intermetallic Mg₂AgSn [P2₁/m], 119Sn Mössbauer effect
functional: r²SCAN
Sn Mössbauer isomer shift with respect to CaSnO₃ or SnO₂: 2.06 mm/s
electric quadrupole splitting at the tin nucleus: -1.02 mm/s
main component Vzz of the EFG tensor at Sn: 12.0 ×10²¹ V/m²
EFG asymmetry (Sn): 0.43

intermetallic Ag₂Au₆Sn [C2/m], 119Sn Mössbauer effect
functional: r²SCAN
Sn Mössbauer isomer shift with respect to CaSnO₃ or SnO₂: 2.16 mm/s
electric quadrupole splitting at the tin nucleus: 0.40 mm/s
main component Vzz of the EFG tensor at Sn: 4.16 ×10²¹ V/m²
EFG asymmetry (Sn): 0.99

La₈SnBi₄Te₃ (lanthanum tin bismuth telluride) [R-3m], 119Sn Mössbauer effect
functional: r2SCAN+rVV10
Sn Mössbauer isomer shift with respect to CaSnO₃ or SnO₂: 1.97 mm/s
electric quadrupole splitting at the tin nucleus: 0.11 mm/s
main component Vzz of the EFG tensor at Sn: -1.37 ×10²¹ V/m²
EFG asymmetry (Sn): 0.00

intermetallic La₃Sn [Pm-3m], 119Sn Mössbauer effect
functional: r²SCAN
Sn Mössbauer isomer shift with respect to CaSnO₃ or SnO₂: 1.77 mm/s
electric quadrupole splitting at the tin nucleus: 0.00 mm/s